Co5Fe (P-3m1) by r2SCAN → principal EFG component Vzz at the Fe site 0.73 ×10²¹ V/m², ηQ(Fe) 0.00
Al2BaSn2 (Pnma) by r2SCAN → principal EFG component Vzz at the Ba site 2.13 ×10²¹ V/m², ηQ(Ba) 0.85, magnitude of CQ(Ba) 12.2 MHz, highest NQR transition frequency for Ba 6.77 MHz
Sr2FeAlO5 (Cmc21) by r2SCAN+U → principal EFG component Vzz at the Fe site 4.75 ×10²¹ V/m², ηQ(Fe) 0.27, principal EFG component Vzz at the Al site 2.03 ×10²¹ V/m², ηQ(Al) 0.08, magnitude of CQ(Al) 7.20 MHz, highest NQR transition frequency for Al 2.16 MHz
AgF6IrNi (P-31c) by r2SCAN+U → principal EFG component Vzz at the F site 12.7 ×10²¹ V/m², ηQ(F) 0.91
Cr3Ge2Zr (P63/mmc) by r2SCAN → principal EFG component Vzz at the Zr site -4.23 ×10²¹ V/m², ηQ(Zr) 0.00, magnitude of CQ(Zr) 18.0 MHz, highest NQR transition frequency for Zr 5.40 MHz, principal EFG component Vzz at the Ge site 4.94 ×10²¹ V/m², ηQ(Ge) 0.00
CrS2Sn (C2/m) by r2SCAN → principal EFG component Vzz at the S site 4.04 ×10²¹ V/m², ηQ(S) 0.05, magnitude of CQ(S) 6.78 MHz, highest NQR transition frequency for S 3.39 MHz
V3Fe (Pm-3n) by r2SCAN → principal EFG component Vzz at the V site 4.80 ×10²¹ V/m², ηQ(V) 0.03, magnitude of CQ(V) 6.03 MHz, highest NQR transition frequency for V 1.29 MHz, principal EFG component Vzz at the Fe site 0.00 ×10²¹ V/m²
AgScZn4 (P6/mmm) by r2SCAN → principal EFG component Vzz at the Sc site -2.31 ×10²¹ V/m², ηQ(Sc) 0.00, magnitude of CQ(Sc) 12.3 MHz, highest NQR transition frequency for Sc 2.63 MHz, principal EFG component Vzz at the Ag site -4.42 ×10²¹ V/m², ηQ(Ag) 0.00
CCa2Co2Ge2 (C2/m) by r2SCAN → principal EFG component Vzz at the Ca site -0.67 ×10²¹ V/m², ηQ(Ca) 0.46, magnitude of CQ(Ca) 0.662 MHz, highest NQR transition frequency for Ca 0.139 MHz, principal EFG component Vzz at the Co site 2.91 ×10²¹ V/m², ηQ(Co) 0.51
K2PtAs2Se6 (P-3) by r2SCAN+rVV10 → principal EFG component Vzz at the K site -0.63 ×10²¹ V/m², ηQ(K) 0.00, magnitude of CQ(K) 0.915 MHz, highest NQR transition frequency for K 0.457 MHz, principal EFG component Vzz at the As site -16.0 ×10²¹ V/m², ηQ(As) 0.00
In2LaMgZn (I-4m2) by r2SCAN → principal EFG component Vzz at the In site -4.04 ×10²¹ V/m², ηQ(In) 0.35, magnitude of CQ(In) 75.5 MHz, highest NQR transition frequency for In 12.5 MHz
Ag2HgS2Se2Sn (C2) by r2SCAN+rVV10 → principal EFG component Vzz at the S site 10.7 ×10²¹ V/m², ηQ(S) 0.68, magnitude of CQ(S) 18.0 MHz, highest NQR transition frequency for S 9.66 MHz
Br6K2NaRh (P21/c) by r2SCAN+rVV10 → principal EFG component Vzz at the K site -0.70 ×10²¹ V/m², ηQ(K) 0.33, magnitude of CQ(K) 1.02 MHz, highest NQR transition frequency for K 0.521 MHz, principal EFG component Vzz at the Na site -0.086 ×10²¹ V/m², ηQ(Na) 0.71
ordered Hf0.75Zr0.25Co (R-3m) by r2SCAN → principal EFG component Vzz at the Zr site -0.19 ×10²¹ V/m², ηQ(Zr) 0.00, magnitude of CQ(Zr) 0.824 MHz, highest NQR transition frequency for Zr 0.247 MHz
Ba3Rh4Sn4 (I-43m) by r2SCAN → principal EFG component Vzz at the Sn site -13.8 ×10²¹ V/m², ηQ(Sn) 0.00
AsNiZr (Pnma) by r2SCAN → principal EFG component Vzz at the Zr site 2.82 ×10²¹ V/m², ηQ(Zr) 0.55, magnitude of CQ(Zr) 12.0 MHz, highest NQR transition frequency for Zr 3.41 MHz, principal EFG component Vzz at the Ni site 1.72 ×10²¹ V/m², ηQ(Ni) 0.27
GeSbSe2Y4 (P2/m) by r2SCAN+rVV10 → principal EFG component Vzz at the Ge site 0.95 ×10²¹ V/m², ηQ(Ge) 0.52, magnitude of CQ(Ge) 4.50 MHz, highest NQR transition frequency for Ge 0.734 MHz, principal EFG component Vzz at the Sb site 2.27 ×10²¹ V/m², ηQ(Sb) 0.59
Cr4Te8V (P-3m1) by r2SCAN+rVV10 → principal EFG component Vzz at the V site 3.24 ×10²¹ V/m², ηQ(V) 0.00, magnitude of CQ(V) 4.08 MHz, highest NQR transition frequency for V 0.874 MHz
CuMg3Y (I4mm) by r2SCAN → principal EFG component Vzz at the Y site 6.26 ×10²¹ V/m², ηQ(Y) 0.00, principal EFG component Vzz at the Cu site -1.33 ×10²¹ V/m², ηQ(Cu) 0.00, magnitude of CQ(Cu) 7.08 MHz, highest NQR transition frequency for Cu 3.54 MHz
CuF2 (Pbcn) by r2SCAN+U → principal EFG component Vzz at the Cu site -22.9 ×10²¹ V/m², ηQ(Cu) 0.01, magnitude of CQ(Cu) 122 MHz, highest NQR transition frequency for Cu 60.9 MHz, principal EFG component Vzz at the F site 10.8 ×10²¹ V/m², ηQ(F) 0.84
CuKTe3U (Cmcm) by r2SCAN+rVV10 → principal EFG component Vzz at the K site 0.30 ×10²¹ V/m², ηQ(K) 0.14, magnitude of CQ(K) 0.442 MHz, highest NQR transition frequency for K 0.222 MHz, principal EFG component Vzz at the Cu site -0.41 ×10²¹ V/m², ηQ(Cu) 0.17
Cl5CsIn2Zn (I4/mcm) by r2SCAN+rVV10 → principal EFG component Vzz at the Cs site -0.87 ×10²¹ V/m², ηQ(Cs) 0.00, magnitude of CQ(Cs) 0.072 MHz, highest NQR transition frequency for Cs 0.015 MHz, principal EFG component Vzz at the Zn site -1.51 ×10²¹ V/m², ηQ(Zn) 0.00
La2P7Pd12 (P-3) by r2SCAN → principal EFG component Vzz at the La site -0.83 ×10²¹ V/m², ηQ(La) 0.00, magnitude of CQ(La) 4.13 MHz, highest NQR transition frequency for La 0.884 MHz
CuHfNiSi2 (I-4m2) by r2SCAN → principal EFG component Vzz at the Hf site 4.53 ×10²¹ V/m², ηQ(Hf) 0.00, magnitude of CQ(Hf) 369 MHz, highest NQR transition frequency for Hf 79.1 MHz, principal EFG component Vzz at the Ni site 0.61 ×10²¹ V/m², ηQ(Ni) 0.00